{"formula": "Sc6Ni5Ru", "sg": "Cmmm", "xc": "r²SCAN", "occupation n_3d per Sc atom": 1.9, "Sc 3d-band center vs. EF (occupied states) [eV]": -2.23, "occupation n_3d per Ni atom": 8.9, "Ni 3d-band center vs. EF (occupied states) [eV]": -2.10, "occupation n_4d per Ru atom": 7.6, "Ru 4d-band center vs. EF (occupied states) [eV]": -2.29}